Within PBEsol, LaPd in Cmcm is found to have a coherence length without defects of 3022 nm, a product of λ and the phonons' mean square energy of 38 meV², a London penetration depth without defects of 49 nm and a logarithmic mean energy of the phonons that couple of 8.2 meV.
zinc blende CdO(1 1 0) surface (14.2 Å slab) was studied in r²SCAN (remark: doubtful: it includes the strain energy of another functional's geometry), where its surface energy equals 0.96 J/m2. When CdO (Fm-3m) is measured, the mean surface energy is 0.5 J/m² (rough surface enthalpy from heat of dissolution of powder, heat of solution calorimetry).